Q: What does r²SCAN give for tetragonal Ni15GeSi4 (space group P4/mmm)?
A: The Ni–Ni nearest-neighbor distance is 2.44 angstrom, the distance between the nearest nickel and silicon atoms is 2.44 angstrom and the distance between the nearest nickel and germanium atoms is 2.46 angstrom.